Pt₂Au (space group No. 69)
functional: OFR2
cell volume (12 atoms): 189.3 Å³

Hg2MoWO8 (space group C2)
functional: r2SCAN meta-GGA
cell volume: 329.4 Å³
number of formula units Z: 2

KBaMo₆Te₆ (space group No. 174)
functional: DFT (PBEsol)
cell volume (14 atoms): 355.0 Å³
volume per atom: 25.36 Å³

KLiSiF₆ (space group No. 149)
functional: r2SCAN+rVV10
cell volume: 119.1 Å³
number of atoms in the cell: 9
volume per atom: 13.23 Å³

Sb₄Se₃TeS₂ (space group No. 8)
functional: PET-MAD-S 1.6+D3(BJ) (machine-learned potential)
cell volume (20 atoms): 544.2 Å³
volume per atom: 27.21 Å³

Mo3Ge4Si2 (space group C222)
functional: PET-MAD-S 1.6 (machine-learned potential)
cell volume: 259.2 Å³
number of formula units Z: 2

Na₂CdSe₂ (space group No. 62)
functional: r2SCAN+rVV10
cell volume: 483.4 Å³
number of atoms in the cell: 20

CsRb₂ThI₈ (space group No. 10)
functional: r2SCAN+rVV10
cell volume (Z = 1): 539.2 Å³
volume per atom: 44.93 Å³

Sc4As2Se3 (space group C2/m)
functional: SG4
cell volume: 394.9 Å³
number of formula units Z: 2

PdCuO₂ (space group No. 166)
functional: PET-OMat-S (machine-learned potential)
cell volume (hexagonal axes, 12 atoms): 137.2 Å³
volume per atom: 11.43 Å³

diamond-cubic germanium
functional: PET-OMat-S (machine-learned potential)
cell volume: 191.9 Å³
number of atoms in the cell: 8

Cs₂ZrP₂ (space group No. 72)
functional: r2SCAN+rVV10
cell volume: 744.6 Å³
number of formula units Z: 4